DFT results

HSE06 hybrid DFT gives Al_Mg in Mg3ZnO4 (P-43m, cubic) (remark: further charges may be stable) a (1+/0) defect level above the top of the valence band of 4.33 eV and a (1+/0) defect level below the bottom of the conduction band of 0.12 eV.
HSE06 hybrid DFT gives Zr_Cu in Na2Cu2ZrS4 (C2/m, monoclinic) (remark: further charges may be stable) a (3+/2+) defect level above the top of the valence band of 0.62 eV, a (3+/2+) defect level below the bottom of the conduction band of 0.11 eV, a (2+/1+) defect level above the top of the valence band of 0.68 eV, a (2+/1+) defect level below the bottom of the conduction band of 0.05 eV, a (1+/0) defect level above the top of the valence band of 0.72 eV and a (1+/0) defect level below the bottom of the conduction band of 0.01 eV.
r²SCAN with HSE06 band edges predicts that Y on Cd's site in Cd2BeO3 (Cmc21) (remark: further charges may be stable) has a (1+/0) defect level above the top of the valence band of 2.12 eV and a (1+/0) defect level below the bottom of the conduction band of 0.03 eV.
HSE06 hybrid DFT gives C_N in Ca4GeN4 (P21/c, monoclinic) (atomic position 4e: 0.4, 0.52, 0.61) (remark: further charges may be stable) a (3+/2+) defect level above the top of the valence band of 0.89 eV, a (3+/2+) defect level below the bottom of the conduction band of 1.57 eV, a (2+/1+) defect level above the top of the valence band of 1.46 eV, a (2+/1+) defect level below the bottom of the conduction band of 1.00 eV, a (1+/1-) defect level above the top of the valence band of 1.74 eV and a (1+/1-) defect level below the bottom of the conduction band of 0.72 eV.
r2SCAN meta-GGA gives O vacancy in amorphous TiO2 (mean over sites) (remark: the same calculation in HSE06 failed its lab check; a learned potential made the glass) a (2+/0) defect level above the top of the valence band of 2.85 eV.
HSE06 hybrid DFT gives V_S in ZnGaAsS (R3m, rhombohedral) (remark: further charges may be stable) a (2+/0) defect level above the top of the valence band of 0.51 eV, a (2+/0) defect level below the bottom of the conduction band of 1.41 eV, a (0/2-) defect level above the top of the valence band of 1.67 eV and a (0/2-) defect level below the bottom of the conduction band of 0.25 eV.
HSE06 hybrid DFT gives V_N in CaMg2N2 (P-3m1, trigonal) a (3+/2+) defect level above the top of the valence band of 0.02 eV, a (3+/2+) defect level below the bottom of the conduction band of 3.24 eV, a (2+/1+) defect level above the top of the valence band of 0.77 eV, a (2+/1+) defect level below the bottom of the conduction band of 2.48 eV, a (1+/0) defect level above the top of the valence band of 3.24 eV and a (1+/0) defect level below the bottom of the conduction band of 0.01 eV.
r²SCAN with HSE06 band edges gives Cl_O in Sr6TiO8 (Fm-3m, cubic) (atomic position 24e: 0.2, 0, 0) (remark: further charges may be stable) a (1+/0) defect level above the top of the valence band of 3.68 eV and a (1+/0) defect level below the bottom of the conduction band of 1.07 eV.
r²SCAN+rVV10 with HSE06 band edges gives Pm on Cd's site in CdAlSbTe (R3m) (remark: further charges may be stable; 4f levels left out) a (1+/1-) defect level above the top of the valence band of 1.61 eV and a (1+/1-) defect level below the bottom of the conduction band of 0.17 eV.
r²SCAN with HSE06 band edges predicts that V_Mg in YMgInS4 (Imma, orthorhombic) (remark: further charges may be stable) has a (4+/2+) defect level above the top of the valence band of 0.06 eV, a (4+/2+) defect level below the bottom of the conduction band of 1.66 eV, a (2+/0) defect level above the top of the valence band of 0.62 eV, a (2+/0) defect level below the bottom of the conduction band of 1.10 eV, a (0/2-) defect level above the top of the valence band of 1.29 eV and a (0/2-) defect level below the bottom of the conduction band of 0.43 eV.
r²SCAN+rVV10 with HSE06 band edges gives As_S in AlPS4 (P-42c, tetragonal) a (1+/0) defect level above the top of the valence band of 0.92 eV, a (1+/0) defect level below the bottom of the conduction band of 2.80 eV, a (0/1-) defect level above the top of the valence band of 2.13 eV and a (0/1-) defect level below the bottom of the conduction band of 1.59 eV.
HSE06 hybrid DFT predicts that H_i in Sr7Zr(BO3)6 (R-3, rhombohedral) has a (1+/1-) defect level above the top of the valence band of 3.57 eV and a (1+/1-) defect level below the bottom of the conduction band of 2.29 eV.